Computed values

Calculations on GaAsO3 [P6_3mc, hexagonal] with at 0 K, r2SCAN yield a largest clamped Pockels coefficient r of 3.31 pm/V, a clamped n³r in the best direction of 24.1 pm/V and a largest clamped n³r over the permittivity along the field of 2.24 pm/V. With at 0 K, r2SCAN, we obtain for Ba2MoO5 [Pna2_1, orthorhombic] a largest clamped Pockels coefficient r of 7.80 pm/V, a clamped n³r in the best direction of 72.6 pm/V and a largest clamped n³r over the permittivity along the field of 2.44 pm/V. With at 0 K, r2SCAN, we obtain for half-Heusler LiCdP [F-43m, cubic] a largest clamped Pockels coefficient r of 8.16 pm/V, a largest clamped n³r of 228.8 pm/V and a clamped n³r over the permittivity along the field in the best direction of 13.87 pm/V. Calculations on K2NbO3Cl [Aem2] with at 0 K, r2SCAN+rVV10 yield a largest clamped Pockels coefficient r of 55.39 pm/V, a largest clamped n³r of 421.0 pm/V and a clamped n³r over the permittivity along the field in the best direction of 14.50 pm/V. With at 0 K, the Pockels tensor, we obtain for CsAgBr2 [Cmcm, orthorhombic] a largest clamped Pockels coefficient r of 0.00 pm/V, a largest clamped n³r over the permittivity along the field of 0.00 pm/V and a clamped n³r in the best direction of 0.0 pm/V. With at 0 K, r2SCAN, we obtain for CsLiSO3·2H2O [Cm, monoclinic] a largest clamped Pockels coefficient r of 3.12 pm/V, a largest clamped n³r over the permittivity along the field of 2.08 pm/V and a clamped n³r in the best direction of 11.7 pm/V. With at 0 K, r2SCAN, we obtain for CsWO3F [Cm, monoclinic] a largest clamped Pockels coefficient r of 38.14 pm/V, a clamped n³r in the best direction of 295.8 pm/V and a largest clamped n³r over the permittivity along the field of 16.65 pm/V. Calculations on Cs2Nb3TcO12 [R3m] with at 0 K, r2SCAN yield a largest clamped Pockels coefficient r of 40.95 pm/V, a largest clamped n³r of 457.1 pm/V and a largest clamped n³r over the permittivity along the field of 10.18 pm/V.